DFT results

rev-vdW-DF2 predicts that orthorhombic AlB3As4 (space group Pmm2) has a cell volume of 316.4 Å³ and a number of formula units Z of 2. RPBE gives ErBiW2O9 (space group Pnma) a unit-cell volume of 755.6 Å³, a number of formula units Z of 4 and a volume per atom of 14.53 Å³. SevenNet-l3i5+D3(BJ) (machine-learned potential) gives trigonal SnTiSe4 (space group P3m1) a cell volume of 141.5 Å³ and a number of formula units Z of 1. HSE06 hybrid DFT predicts that monoclinic Al2Zn4Y3 (space group C2/m) has a cell volume (Z = 2) of 373.6 Å³. DFT (PBE) gives tetragonal BiLaPb2O6 (space group P4/mmm) a cell volume V of 175.6 Å³, a number of atoms in the cell of 10 and a volume per atom of 17.56 Å³. WC gives B2 CoHf (remark: not the ground state) a volume of the conventional unit cell (2 atoms) of 30.66 Å³. DFT (PBE) predicts that Lu2Ni3Si5 (space group Ibam) has a unit-cell volume (Z = 4) of 587.6 Å³. r2SCAN meta-GGA gives NbMoVCrC2 (space group P4mm) a unit-cell volume (Z = 1) of 68.97 Å³ and a volume per atom of 11.50 Å³. PET-OMat-S (machine-learned potential) predicts that rhombohedral Zn2Mg3S3Se2 (space group R3m) has a unit-cell volume (hexagonal axes) of 700.6 Å³ and a number of formula units Z of 3. PET-MAD-S 1.6+D3(BJ) (machine-learned potential) predicts that orthorhombic BrI (space group Cmcm) has a unit cell volume (8 atoms) of 290.7 Å³. r2SCAN meta-GGA predicts that tetragonal Ag2Sc2Sr3O5Se2 (space group I4/mmm) has a unit-cell volume (Z = 2) of 478.5 Å³ and a volume per atom of 17.09 Å³. r2SCAN meta-GGA predicts that tetragonal LiNa2PSe4 (space group I-4) has a unit-cell volume of 397.3 Å³ and a number of formula units Z of 2. HSE12s predicts that tetragonal HgCu2Sc3 (space group P4/mmm) has a conventional cell volume of 113.4 Å³ and a number of formula units Z of 1. MACE-MPA-0 (machine-learned potential) gives tetragonal ordered Hf0.25Zr0.75O2 (space group I-42m) a unit cell volume (24 atoms) of 279.8 Å³. AM05 gives monoclinic SnCaBa2Te4 (space group P2/m) a volume of the conventional unit cell of 295.7 Å³ and a number of atoms in the cell of 8. DFT (PBEsol) gives tetragonal RuTa3 (space group P4/mmm) a unit cell volume of 66.08 Å³, a number of atoms in the cell of 4 and a volume per atom of 16.52 Å³. r2SCAN meta-GGA gives V5S9 (space group Pnma) a volume of the conventional unit cell of 1036 Å³ and a number of atoms in the cell of 56. r2SCAN meta-GGA predicts that rhombohedral Cr2AlScS6 (space group R3) has a volume of the unit cell (hexagonal axes, Z = 3) of 543.6 Å³. DFT (PBEsol) gives SrCaLi2P2 (space group P-3m1) a cell volume of 119.8 Å³ and a number of formula units Z of 1. PET-OMAD-S (machine-learned potential) predicts that tetragonal AgAlO2 (silver aluminate) (space group I-42d) has a unit cell volume (Z = 4) of 200.8 Å³. r2SCAN meta-GGA predicts that CaNiSi2 (space group Cmcm) has a volume of the conventional unit cell (Z = 4) of 266.7 Å³. HSE06 hybrid DFT gives monoclinic Hg3STe2 (space group Cm) a cell volume (12 atoms) of 385.1 Å³. r2SCAN meta-GGA gives monoclinic HfTlS2F (space group P2_1/m) a cell volume V (Z = 2) of 237.3 Å³. DFT-LDA gives CaNi3ZnAl (space group P2/m) a cell volume of 83.69 Å³ and a number of atoms in the cell of 6.